DFT results

Zn2Cu3Ni (space group No. 12) / r2SCAN / mean Bader basin volume (Ni) 12.3 Å³ / mean Bader basin volume (Cu) 11.7 Å³ / mean Bader basin volume (Zn) 11.8 Å³
Mn3TeO8 (space group P2) / PBEsol / net magnetic moment 0.75 μB/atom
MoSi2C3 (space group I-4m2) / MS-B86bl / formation energy 0.26 eV/atom
wurtsalt ZrZnN2 / r2SCAN's bands fitted to HSE06's (with spin-orbit coupling) / band gap of the bands used, in HSE06 with spin-orbit coupling 3.22 eV